| Formula | Symmetry | System | Functional | Result |
|---|---|---|---|---|
| Cs2AlF5 | Pmn21, orthorhombic | - | DFT-r2SCAN | shear modulus of elasticity 10.5 GPa; modulus of elasticity in tension 27.6 GPa; Poisson ratio 0.31; mass density 4.19 g/cc; bulk modulus under hydrostatic loading 24.7 GPa; elastic anisotropy (universal index) 0.13 |
| SrLa2Se4 | I-42d, tetragonal | at 300 K | r2SCAN+rVV10 | median phonon mean free path for heat conduction 13 nm; median vg (heat carriers) 2.1 km s⁻¹; median phonon scattering time for heat-carrying modes 6.2 ps |
| Zn2Ga5Al4 | P-1, triclinic | - | DFT-r2SCAN | (ρλ)_max (worst transport axis) 7.48 ×10⁻¹⁶ Ω m² |
| NdY3S6 | P21/m, monoclinic | - | DFT-r2SCAN | hole mass along an axis tilted 2° from [10−1] 0.37 m₀; hole eff. mass (b direction) 1.5 m₀; hole mass along an axis tilted 4° from [101] 2.0 m₀ |
| Rb4HI2Cl | P2/m, monoclinic | - | r2SCAN+rVV10 shifted to the HSE06 gap | long-wavelength limit of the optical refractive index n∞ 1.66; ε∞ 2.74; 589 nm refractive index 1.69; long-wavelength Δn 0.013; 589 nm birefringence 0.015; Abbe number (νd) 27 |
| MoCr2Ni9 | P4/mmm, tetragonal | - | r2SCAN with spin–orbit coupling | Mo orbital moment for magnetization along the a axis -0.013 μ_B |
| ScRhSn | P63/mmc, hexagonal | - | DFT-r2SCAN | N_3d(EF) of Sc in states/(eV·Sc atom) 0.42; N_4d(EF) of Rh in states/(eV·Rh atom) 0.43; N_5s(EF) of Sn in states/(eV·Sn atom) 0.023; N_5p(EF) of Sn in states/(eV·Sn atom) 0.29 |
| K2CeF6 | P-62m, hexagonal | - | DFT-r2SCAN | bulk modulus 51 GPa |